Computed values

We ran DFT-r2SCAN on Co3RhS6 (R-3) and found that its distance to the convex hull is 58 meV/atom, its cohesive energy (E<sub>coh</sub>) is 4.23 eV atom⁻¹ and its mass per unit volume is 5.05 g/cc.

We ran DFT-r2SCAN on Ca<sub>4</sub>GeSb (#123) and found that its ⟨V<sub>Bader</sub>⟩(Ca) is 17.3 Å^3, its ⟨V<sub>Bader</sub>⟩(Ge) is 59.9 Å^3 and its ⟨V<sub>Bader</sub>⟩(Sb) is 63.2 Å^3.

We ran DFT-r2SCAN on Cs2SiGeH6 (Pm) and found that its calculated E<sub>g</sub> is 2.41 eV.

When a fcc Cu (100)/NaCl-type NdN (100) stack is calculated with r2SCAN+rVV10 (remark: this method failed a lab check: work of separation), the work of separation (WoS) is 1.75 J m-2.

When ScZr<sub>2</sub>Al<sub>6</sub> (#191) is calculated with DFT-r2SCAN, the real part ε<sub>1</sub> of the complex permittivity for 633 nm light is 3.8 and the imaginary part of the dielectric function at 633 nm is 18.

We ran DFT-r2SCAN on a (20-1)-oriented surface of antimonic oxide (#15) (O (out of 3 O) termination above a half layer of Sb, O, 2 O (out of 3 O) and O, from the bulk band edges) (remark: The electron affinity lies outside the usual range, so it may be wrong) and found that its surface electron affinity is 9.12 eV.

When ZrTa<sub>2</sub>Co<sub>9</sub> (#166) is calculated with r2SCAN + SOC, the spin-only saturation magnetization μ₀M_s is 1.00 T.

When HfPdSi (#62) is calculated with DFT-r2SCAN, the ⟨V<sub>Bader</sub>⟩(Hf) is 13.7 Å^3, the ⟨V<sub>Bader</sub>⟩(Pd) is 18.1 Å^3 and the ⟨V<sub>Bader</sub>⟩(Si) is 16.3 Å^3.

We ran DFT-r2SCAN on Sr<sub>3</sub>RuO<sub>6</sub> (#148) and found that its B<sub>0</sub> is 99 GPa.

When Sc<sub>2</sub>Cr<sub>2</sub>O<sub>7</sub> (#12) is calculated with DFT-r2SCAN, the mean local plus induced spin moment per Cr atom is 1.86 Bohr magnetons.

When Co on Zn's site in Cd2ZnTe3 (Cc) is calculated with r2SCAN+rVV10 with HSE06 band edges, the N<sub>unpaired</sub> (q = 0) is 3 and the N<sub>unpaired</sub> (q = -1) is 2.

We ran r2SCAN+rVV10 on TiNiGe (#62) ((001) in-plane biaxial strain of -0.75%) and found that its E<sub>strain</sub> is 1.467 meV/atom and its mean in-plane stress σ<sub>∥</sub> (positive = tensile) is -2.348 GPa.

When Np2Ir3Zn (R-3m) is calculated with DFT-r2SCAN, the DOS at the Fermi level is 0.78 per eV per atom.

When NiBe<sub>3</sub> (#221) is calculated with DFT-r2SCAN, the shear modulus is 74 GPa and the Young's modulus is 191 GPa.

When TiVN (#157) (spin-orbit: if heavy) is calculated with r2SCAN with the coupling to phonons, the Sommerfeld coefficient γ (r2SCAN, SOC-corrected where applicable) is 4.25 mJ/(mol K²).

We ran GW (G₀W₀@r2SCAN) on R-diniobium pentoxide (uniaxial ε_[010] = +2%, ε<sub>⊥</sub> = 0) and found that its calculated minimum direct energy gap is 4.412 eV. In the lab, unstrained Nb2O5 (orthorhombic, Pbam) shows a band gap of 3.5 eV.

When Cu2CdSiS2Se2 (Fmm2) is calculated with DFT-PBEsol, the lowest ω<sub>opt</sub>(Γ) (< 0 if imaginary) is 48.43 cm-1.

When Al<sub>0.68</sub>Mg<sub>0.32</sub>O<sub>1.025</sub>N<sub>0.21</sub> glass is calculated with DFT-r2SCAN (remark: a learned potential made the glass), the DC dielectric constant is 8.796.

When Ca<sub>3</sub>AlP<sub>3</sub> (#64) is calculated with DFT-r2SCAN, the elastic stiffness constant C<sub>44</sub> is 38.1 GPa, the elastic stiffness constant C<sub>55</sub> is 33.7 GPa and the elastic stiffness constant C<sub>66</sub> is 31.9 GPa.

We ran DFT-PBEsol on ZrFe<sub>4</sub>Al (#216) and found that its average current spin polarisation with electron–phonon scattering alone is 5 %, its maximum current spin polarization in any direction (electron–phonon scattering only) is 5 %, its magnitude of the mean spin polarization P of the phonon-limited conductivity is 5 % and its e-ph-limited resistivity at room temperature, minimised over current direction is 17.43 μΩ-cm.

When Ba<sub>2</sub>Gd<sub>2</sub>Si<sub>4</sub>O<sub>13</sub> (#15) is calculated with r2SCAN and HSE06, the ion-clamped dielectric constant is 3.05, the ionic contribution to the dielectric constant is 7.41, the n is 1.75, the linear birefringence is 0.030, the sub-gap reflectivity R is 0.074 and the electronic contribution to the polarizability is 27.9 Å³ per formula unit.

When Ta<sub>4</sub>W<sub>2</sub>Mo<sub>3</sub> (#164) is calculated with DFT-r2SCAN (remark: metallic, and in good metals electrons carry most of the heat), the carrier thermal conductivity at room temperature according to the Wiedemann–Franz law is 120 W m-1 K-1, the B/G is 2.73, the v<sub>l</sub> is 4.94 km/s, the v<sub>t</sub> is 2.45 km/s, the Debye velocity is 2.75 km/s, the Debye temperature is 321 K and the minimum phonon thermal conductivity is 0.84 W m-1 K-1.

We ran DFT-r2SCAN on PdInF<sub>6</sub> (#2) and found that its elastic stiffness constant C<sub>11</sub> is 47.6 GPa, its elastic stiffness constant C<sub>12</sub> is 10.9 GPa, its elastic stiffness constant C<sub>13</sub> is 27.2 GPa, its elastic stiffness constant C<sub>22</sub> is 53.2 GPa, its elastic stiffness constant C<sub>23</sub> is 37.7 GPa and its elastic stiffness constant C<sub>33</sub> is 79.9 GPa.

We ran DFT-r2SCAN on MgAg<sub>6</sub>Zn<sub>12</sub> (#166) and found that its CIE L* is 88, its redness (a*) is 0.00, its b* value is -4 and its C* value in CIELAB color space is 4.